Simulation summary

monoclinic VBa2F8 (C2/m) / r²SCAN+U / asymptotic Curie temperature: -1.0 K
tetragonal InAg2AsTe4 (I-4) / r²SCAN+rVV10 / energy separation ΔE to the next valence band: 0.53 eV
trigonal CrTa2Ba3O9 (P-3m1), +2% uniaxial strain along [0001] / PBEsol+DMFT / largest local d moment surviving at long times in the paramagnet: 2.796 μB / largest instantaneous d-shell magnetic moment: 2.950 μB
trigonal BaCsSbF6 (P3) / DFT-r2SCAN / d_NN(Sb–F): 2.04 angstrom / d_NN(Ba–F): 2.67 angstrom / d_NN(Cs–F): 2.87 angstrom
trigonal Mo2Nb2CN3 (P3m1) / DFT-PBEsol (remark: without LO-TO splitting) / highest phonon wavenumber at q = 0 (without LO–TO splitting): 698 1/cm
orthorhombic Cu11Ca3 (Immm) / DFT-r2SCAN / ε_2^inter(3 eV): 7.0 / ε_2^inter(5 eV): 4.0
tetragonal GaYLa2O (P4/mmm) / DFT-r2SCAN / ε_2^inter(0.5 eV): 18 / ε_2^inter(0.75 eV): 31 / ε_2^inter(1 eV): 25 / ε_2^inter(1.25 eV): 29 / ε_2^inter(1.5 eV): 34 / ε_2^inter(2 eV): 17
Fm-3m LaTe(100) on P63mc AlN(10-10) / r²SCAN+rVV10 with HSE06 band edges (remark: this method failed a lab check: a barrier's change between two metals on one substrate) / Schottky barrier Φ_n: 2.19 eV / Schottky barrier Φ_p: 3.46 eV
monoclinic Ga2(HPO3)3·4H2O (P2_1) / DFT-r2SCAN / Ga 4s orbital occupancy per atom: 0.5 / mean energy of the filled gallium 4s states measured from the valence band edge: -7.25 eV / Ga 4p orbital occupancy per atom: 0.8 / mean energy of the filled gallium 4p states measured from the valence band edge: -4.79 eV / H 1s orbital occupancy per atom: 0.5 / mean energy of the filled hydrogen 1s states measured from the valence band edge: -5.20 eV
tetragonal dibarium magnesium disilicate (P-42_1m), Al replacing Si (AlSi) / r²SCAN with HSE06 band edges (remark: further charges may be stable) / no-phonon line energy for electron trapping by the defect in charge state 0: 4.30 eV / E_rel (e⁻ capture at q = 0): 1.28 eV / avg. phonon energy (e⁻ capture at q = 0): 58 meV / lower limit of the Huang-Rhys parameter for electron capture at q = 0: 21.9 / classical electron capture barrier ΔE_b (initial charge 0): 1.79 eV / photoluminescence peak energy for radiative recombination of a conduction-band electron with the defect in charge state 0: 3.02 eV
2D heterostructure WTe2/Mo0.25W0.75Se2 / HSE06 with r²SCAN's spin-orbit shift / calculated band gap E_g of the bottom layer: 1.74 eV / calculated band gap E_g of the top layer: 1.14 eV
orthorhombic AgHF4 (Cmcm) / r²SCAN+rVV10 shifted to the HSE06 gap / long-wavelength refractive index: 1.76 / ion-clamped dielectric constant: 3.11 / index of refraction at 589 nm: 1.84 / long-wavelength birefringence: 0.509 / birefringence Δn at 589 nm: 0.577 / reciprocal dispersive power: 12
V3AsSe3 (P63/m) / DFT-r2SCAN / maximum local spin magnetic moment μ_spin within a sphere: 1.64 μB
hexagonal Au2Nb (P6/mmm) / PBEsol+DMFT / largest local d moment surviving at long times in the paramagnet: 0.123 μB / largest instantaneous d-shell magnetic moment: 1.776 μB / quasiparticle mass renormalisation: 1.121
monoclinic Ag6Pd5 (C2/m) / DFT-r2SCAN / ⟨ε_2^inter⟩ (800–2500 nm): 31
rhombohedral lithium hexachloroniobate (R-3), W replacing Nb (WNb), in the growth that favours it most / r²SCAN+rVV10 with HSE06 band edges (remark: The perfect crystal gains by a distortion that a defect or a carrier set off in another calculation, so it is probably unstable at 0 K, and these numbers are for the undistorted form) / defect formation enthalpy with the Fermi energy at midgap: -0.45 eV
orthorhombic Ag3PSe4 (Pmn2_1), (100)-oriented surface, 3.9 Å film / MACE-MPA-0 (machine-learned potential) / surface energy γ: 0.29 J m⁻²
Mg4RhAg2 (R-3m) / DFT-r2SCAN / Rh 4d orbital occupancy per atom: 9.0 / band center ε_4d − E_F of occupied Rh states: -1.86 eV / Ag 4d orbital occupancy per atom: 9.9 / band center ε_4d − E_F of occupied Ag states: -5.40 eV
cubic CdDy2Te4 (Fd-3m) / r²SCAN+rVV10 / 11 component of the elastic stiffness tensor in Voigt notation: 59.8 GPa / 12 component of the elastic stiffness tensor in Voigt notation: 41.2 GPa / 44 component of the elastic stiffness tensor in Voigt notation: 19.2 GPa
Re0.75Hf0.25 (P63/mmc), random alloy / DFT-r2SCAN (remark: The cell didn't keep the structure that is given, since the atoms of one kind of site moved 0.42 Å together, its atoms lie 0.40 Å (rms) from their sites and it was strained by 11%, so its values are those of a distorted form) / enthalpy of mixing: -24.2 meV atom⁻¹ / regular-solution coefficient of the mixing energy: -0.129 eV per shared site / theoretical density: 19.11 g/cm^3 / excess volume over the linear Vegard interpolation between end members: -0.6 %
triclinic C8H8HoNO9 (P-1) / r²SCAN+rVV10 (remark: 4f levels left out) / E_above_hull: 112 meV atom⁻¹ / theoretical density: 2.65 g/cm^3
tetragonal Bi2NiSc4 (I4/mcm) / DFT-r2SCAN / density of states at the Fermi energy: 0.18 per eV per atom
carbon, Zn interstitial migration, diamond-cubic, neutral / DFT-HSE06 (remark: At the lowest form the closed shell isn't the lowest electronic state; In r2SCAN, at the lowest form, the triplet lies only -0.04 eV from the closed shell before it relaxes, and no path was calculated in it) / diffusion barrier along [1 0 -1]: 1.83 eV
orthorhombic Cd2Li2TlRbTe4 (C222) / DFT-r2SCAN / calculated energy gap: 1.94 eV
monoclinic TaHf3S2Te5Se (Pm) / mBEEF / density of states within about 0.4 eV of the Fermi energy: 0.373 states/eV per atom
YPtSb (110)/InGaSb2 (100) [zincblende (110)] interface / r²SCAN+rVV10 / work of separation (WoS): 1.63 J m⁻² / smallest cross-interface atomic separation: 2.77 angstrom
CaIr2P2 (10-10)/TiP2S6 (110) interface / r²SCAN+rVV10 / work of separation (WoS): 1.01 J m⁻² / smallest cross-interface atomic separation: 2.23 angstrom / interfacial dipole: -2.79 eV
rhombohedral Fe3LiCs2F12 (R-3m) / r²SCAN+U / E_above_hull: 0.0 meV atom⁻¹ / theoretical density: 3.98 g/cm^3
hexagonal Ga3PtPd2Mg3 (P-62m) / DFT-r2SCAN / Pd 4d orbital occupancy per atom: 9.5 / band center ε_4d − E_F of occupied Pd states: -3.58 eV / Pt 5d orbital occupancy per atom: 9.1 / band center ε_5d − E_F of occupied Pt states: -4.08 eV / Ga 4s orbital occupancy per atom: 1.4 / band center ε_4s − E_F of occupied Ga states: -6.61 eV
tetragonal InZnY4 (P4/mmm) / DFT-r2SCAN / reflection dip wavelength λ_dip: 440 nm / reflectivity at the dip: 46 %
Ag2CaSrCl6 (R3) / DFT (LDA) (remark: doubtful) / directionally averaged hole effective mass (harmonic mean): 1.139 m0
21R-SiC (R3m), +2.4% uniaxial strain along [1-100] / DFT-r2SCAN / softest optical mode frequency at q = 0 (negative if unstable): 127.6 1/cm / one-third of the trace of the high-frequency dielectric tensor: 6.653 / polarization-averaged long-wavelength refractive index: 2.579 [experiment: unstrained SiC (3C, F-43m): electronic permittivity = 6.5; unstrained SiC (α, wurtzite, P63mc): refractive index = 2.65 (300 K)]